formula, symmetry, functional, result
AgV2O10P2, P21/c, r2SCAN+U shifted to the HSE06 gap, RI at 589 nm (23° from the c axis) 2.10; real part of the refractive index at 589 nm with the electric field 25° off the a axis 2.15; real part of the refractive index for E ∥ b at 589 nm 2.36
CoLaN3, P-1, r2SCAN shifted to the HSE06 gap, refractive index n at 20° from [010] (λ = 589 nm) 2.84; RI at 589 nm (25° from the c axis) 3.46; real part of the refractive index at 589 nm with the electric field 38° off the a axis 5.74
GaCsS2-mC16, C2/c, r2SCAN+rVV10 shifted to the HSE06 gap, index of refraction for 589 nm light polarized perpendicular to the bc-plane 2.01; real part of the refractive index for E ∥ b at 589 nm 2.01; index of refraction along c at a wavelength of 589 nm 2.13
SrCa2MgBr8, P2/m, r2SCAN+rVV10 shifted to the HSE06 gap, real part of the refractive index at 589 nm with the electric field 19° off the a axis 1.81; RI at 589 nm (19° from the c axis) 1.81; real part of the refractive index for E ∥ b at 589 nm 1.83
NpAgCsSe3, Cmcm, r2SCAN+rVV10 shifted to the HSE06 gap, RI at 589 nm (along a) 2.98; real part of the refractive index for E ∥ b at 589 nm 2.56; index of refraction along c at a wavelength of 589 nm 3.89
YCe3Rb4S8, R-3m, r2SCAN+rVV10 shifted to the HSE06 gap, ordinary refractive index at 589 nm 2.08; index of refraction along c at a wavelength of 589 nm 1.98
C10H12Cl2CuO6, C2/c, r2SCAN+rVV10 shifted to the HSE06 gap, real part of the refractive index at 589 nm with the electric field 17° off the a axis 1.66; RI at 589 nm (36° from the c axis) 1.81; real part of the refractive index for E ∥ b at 589 nm 2.40
FeAgK2Cl6, P21/c, r2SCAN+U+rVV10 shifted to the HSE06 gap, RI at 589 nm (along a) 2.25; real part of the refractive index for E ∥ b at 589 nm 2.28; refractive index at 589 nm normal to the ab plane 2.31
C4H10Cl4HfSe2, P21, r2SCAN+rVV10 shifted to the HSE06 gap, RI at 589 nm (30° from the c axis) 1.83; real part of the refractive index for E ∥ b at 589 nm 1.83; real part of the refractive index at 589 nm with the electric field 56° off the a axis 1.88
U2AcCs3Te6, C2/m, r2SCAN+rVV10 shifted to the HSE06 gap, RI at 589 nm (along a) 2.21; real part of the refractive index for E ∥ b at 589 nm 2.22; refractive index at 589 nm normal to the ab plane 2.32
TaBa2N3, Cmcm, r2SCAN shifted to the HSE06 gap, RI at 589 nm (along a) 2.56; real part of the refractive index for E ∥ b at 589 nm 2.50; index of refraction along c at a wavelength of 589 nm 2.43
Na2CN2, C2/m, r2SCAN shifted to the HSE06 gap, real part of the refractive index for E ∥ b at 589 nm 1.53; real part of the refractive index at 589 nm with the electric field 18° off the a axis 1.54; RI at 589 nm (37° from the c axis) 2.11
IrCoCa2O6, P21/c, r2SCAN+U shifted to the HSE06 gap, real part of the refractive index for E ∥ b at 589 nm 2.56; index of refraction at 589 nm approximately perpendicular to the bc-plane 2.40; RI at 589 nm (8° from the c axis) 2.49
SmYO2(O2), Cm, r2SCAN shifted to the HSE06 gap, RI at 589 nm (41° from the c axis) 1.91; real part of the refractive index for E ∥ b at 589 nm 1.91; real part of the refractive index at 589 nm with the electric field 33° off the a axis 2.05
C2H5LiS, P21/c, r2SCAN+rVV10 shifted to the HSE06 gap, RI at 589 nm (46° from the c axis) 1.67; real part of the refractive index for E ∥ b at 589 nm 1.73; real part of the refractive index at 589 nm with the electric field 33° off the a axis 1.74
Ba2Sn, Pnma, r2SCAN shifted to the HSE06 gap, RI at 589 nm (along a) 3.20; real part of the refractive index for E ∥ b at 589 nm 3.12; index of refraction along c at a wavelength of 589 nm 2.94